First-principles data

Compound  Symmetry  Method  Result
cubic CaZrO3  -  RPBE  unit-cell volume 72.35 Å³; number of formula units Z 1
CaPt2GaSi  I4mm, no. 107  r2SCAN  unit-cell volume 179.3 Å³; number of atoms in the cell 10
Ag3Mn(NO3)F6  P1, no. 1  r2SCAN  unit-cell volume 186.9 Å³; number of atoms in the cell 14
MgMnF6  P-31c, no. 163  r2SCAN+U  unit-cell volume 180.5 Å³; number of atoms in the cell 16
B2 CoGa  Pm-3m, no. 221  SG4  unit-cell volume (Z = 1) 22.95 Å³
La2Au3Zn4Ge  P-4m2, no. 115  r2SCAN  unit-cell volume (10 atoms) 204.7 Å³; volume per atom 20.47 Å³
ThCr2Si2-type BaPd2As2  I4/mmm, no. 139  revPBE+D3  unit-cell volume 202.7 Å³; number of formula units Z 2
VMo2S4  C2/m, no. 12  PBEsol  unit-cell volume (14 atoms) 213.8 Å³; volume per atom 15.27 Å³
NiSc2SbO6  P-1  r2SCAN+U+rVV10  unit-cell volume 501.6 Å³; number of atoms in the cell 40
Rb4PbBr6  R-3c, no. 167  r2SCAN+rVV10  unit-cell volume (hexagonal axes) 2467 Å³; number of formula units Z 6
HgIn2S4 thiospinel  -  r2SCAN  unit-cell volume (Z = 8) 1313 Å³
SrPt2Zn3  P6/mmm, no. 191  PET-MAD-S 1.6 (machine-learned potential)  unit-cell volume 110.8 Å³; number of formula units Z 1
Ca4SbTe2Cl  I4/mmm, no. 139  PET-OMAD-S (machine-learned potential)  unit-cell volume 479.6 Å³; number of atoms in the cell 16; volume per atom 29.97 Å³
CaTiN2  P4/nmm  r2SCAN  unit-cell volume (8 atoms) 107.5 Å³
PbMgSSe  C2/m  r2SCAN  unit-cell volume (Z = 4) 375.2 Å³
CN  Pnnm, no. 58  PET-OMAD-S (machine-learned potential)  unit-cell volume (8 atoms) 49.30 Å³
AlSF  Amm2  r2SCAN+D3(BJ)  unit-cell volume (6 atoms) 110.4 Å³; volume per atom 18.41 Å³
FrK2AgAu2P2  C2/m, no. 12  PBEsol  unit-cell volume (16 atoms) 434.9 Å³; volume per atom 27.18 Å³
Li4MnOF4  I4/mmm, no. 139  r2SCAN  unit-cell volume 178.8 Å³; number of atoms in the cell 20
WCu  P4/nmm, no. 129  LDA  unit-cell volume 53.97 Å³; number of formula units Z 2
In4AlP4Sb  I-4, no. 82  PBE+D3(BJ)  unit-cell volume 517.2 Å³; number of atoms in the cell 20; volume per atom 25.86 Å³
TiV15  Pm-3m, no. 221  HSE06  unit-cell volume 212.6 Å³; number of formula units Z 1
Na3PO4  I-42m, no. 121  r2SCAN  unit-cell volume (16 atoms) 202.7 Å³
delafossite CuInO2  R-3m  PET-MAD-S 1.6 (machine-learned potential)  unit-cell volume (hexagonal axes, Z = 3) 163.8 Å³
Mn  P4132, no. 213  SevenNet-l3i5 (machine-learned potential)  unit-cell volume 218.8 Å³; number of atoms in the cell 20; volume per atom 10.94 Å³
RbAu  Pm-3m, no. 221  r2SCAN  unit-cell volume 68.88 Å³; number of atoms in the cell 2
CsCl-type CsAu  -  PET-OMAD-S (machine-learned potential)  unit-cell volume 71.94 Å³; number of atoms in the cell 2; volume per atom 35.97 Å³
In6AlSb7  R3, no. 146  PBEsol  unit-cell volume (hexagonal axes, 42 atoms) 1420 Å³; volume per atom 33.80 Å³
Ba2CaMgC4O12  Pm, no. 6  SevenNet-l3i5+D3(BJ) (machine-learned potential)  unit-cell volume 257.5 Å³; number of atoms in the cell 20
Mg2AgAl3  P63/mmc, no. 194  r2SCAN  unit-cell volume 216.6 Å³; number of formula units Z 2; volume per atom 18.05 Å³
In23CmAs8Se24  Cm, no. 8  r2SCAN+rVV10  unit-cell volume (112 atoms) 3292 Å³
Zr  Fm-3m  r2SCAN  unit-cell volume 93.32 Å³; number of atoms in the cell 4; volume per atom 23.33 Å³